Computed values

Within r²SCAN+rVV10, Ba2MgIr [R3m] is found to have an average QTAIM atomic volume of Ba of 46.2 Å³, an average QTAIM atomic volume of Mg of 11.9 Å³ and an average QTAIM atomic volume of Ir of 47.0 Å³.
KSr3PtO6 [R-3c] was studied in r²SCAN, where its average QTAIM atomic volume of K equals 16.9 Å³, its average QTAIM atomic volume of Sr equals 16.7 Å³, its average QTAIM atomic volume of Pt equals 11.7 Å³ and its average QTAIM atomic volume of O equals 14.1 Å³.
Within r²SCAN, Mg3Ni4Ge4 [Immm] is found to have an average QTAIM atomic volume of Mg of 5.8 Å³, an average QTAIM atomic volume of Ni of 14.8 Å³ and an average QTAIM atomic volume of Ge of 21.5 Å³.
MgRh2Al [Fm-3m] was studied in r²SCAN, where its average QTAIM atomic volume of Mg equals 4.8 Å³, its average QTAIM atomic volume of Rh equals 22.1 Å³ and its average QTAIM atomic volume of Al equals 6.2 Å³.